Calculated properties

When WCr3 in P4/mmm, #123 is calculated with r²SCAN, the absorptive part of the interband relative permittivity at 3 eV is 30 and the absorptive part of the interband relative permittivity at 5 eV is 14.

When Bi4Sb2S3 in P-3m1, #164 (+2.25% biaxial strain in the (0001) plane) is calculated with HSE06+D3, the softest optical mode frequency at q = 0 (negative if unstable) is -81.87 cm⁻¹.

We ran CAM-B3LYP on ordered AlP0.5Sb0.5 in R3m, #160 (-1.5% biaxial strain in the (10-10) plane) and found that its theoretical bandgap is 3.63 eV.

When CeCo4B in P6/mmm, #191 is calculated with r²SCAN, the ⟨V_Bader⟩(Ce) is 17.8 Å³, the ⟨V_Bader⟩(Co) is 12.1 Å³ and the ⟨V_Bader⟩(B) is 7.9 Å³.

We ran r²SCAN on a (001) slab of Ta3PdCu in I4mm, #107 (terminated by Cu over Ta) and found that its vacuum work function is 4.74 eV.

When BaCo4B4 in P4_2/n, #86 is calculated with r²SCAN, the logarithmic volume derivative of the magnetic moment is 1.39 and the B is 176 GPa.

When electron transport in ZrSn2O6 in P-31m, #162 is calculated with HSE06+SOC, the thermoelectric power (TEP) at 900 K with doping of 1e+18 per cubic centimetre is -561 μV K⁻¹, the thermoelectric power (TEP) at 900 K with doping of 1e+19 per cubic centimetre is -367 μV K⁻¹, the thermoelectric power (TEP) at 900 K with doping of 1e+20 per cubic centimetre is -207 μV K⁻¹ and the thermoelectric power (TEP) at 900 K with doping of 1e+21 per cubic centimetre is -144 μV K⁻¹.

When NH4Cu(HSeO3)2Cl in Pnma, #62 is calculated with r²SCAN, the electron effective mass along a is 7.4 m₀.

We ran r²SCAN on Mg5Rh6Zn in Immm, #71 and found that its C11 is 236 GPa, its C12 is 102 GPa, its C13 is 69.5 GPa, its C22 is 204 GPa, its C23 is 103 GPa and its C33 is 236 GPa.

We ran GGA-PBEsol on a (311) slab of RhSn2 in Fm-3m, #225 (11.4 Å film) and found that its theoretical bandgap is 0.00 eV. In experiments on bulk RhSn2 (C16, I4/mcm), the band gap is 0 eV (a metal, no gap).

When Li on Sr's site in Sr2Bi2O7 in Imma (site 4a at 0 0 0, in equilibrium with the phases into which the crystal would decompose) is calculated with r2SCAN with HSE06 band edges, the energy of formation for net charge +1 with the electron chemical potential at the VBM is 2.05 eV, the energy of formation for net charge 0 with the electron chemical potential at the VBM is 2.71 eV and the energy of formation for net charge -1 with the electron chemical potential at the VBM is 3.42 eV.

When Be4B6O12S in I-43m is calculated with r2SCAN shifted to the HSE06 gap, the direct absorption onset at α = 10 μm⁻¹ is 9.19 eV, the linear absorption coefficient (direct transitions, 589 nm) is 0.00 per μm and the ideal solar cell efficiency η (thickness L = 0.5 μm, direct absorption) is 0.0 %.

We ran SG4 on the (010) surface of Hf2NiGe2 in C2/m (7.8 Å film) and found that its D(E) averaged from about 0.2 eV below to about 0.2 eV above EF is 0.777 states/eV per atom.

When Na3Ni2ScO6 in C2/m, #12 is calculated with r2SCAN+U, the theoretical smallest direct band-gap energy Eg,dir is 0.93 eV.

When the ZnSe(110)/ScAs interface is calculated with r2SCAN with HSE06 band edges (remark: this method failed a lab check: a barrier's change between two contacts on one III–V crystal; this method failed a lab check: a barrier's change between two nitrides or other such compounds on Si or Ge), the ΦBn is 0.68 eV and the ΦBp is 1.61 eV.

We ran r²SCAN on Nb6MoRu in Pm-3 and found that its absorptive part of the interband relative permittivity at 0.5 eV is 135, its absorptive part of the interband relative permittivity at 0.75 eV is 92, its absorptive part of the interband relative permittivity at 1 eV is 62, its absorptive part of the interband relative permittivity at 1.25 eV is 48, its absorptive part of the interband relative permittivity at 1.5 eV is 43 and its absorptive part of the interband relative permittivity at 2 eV is 41.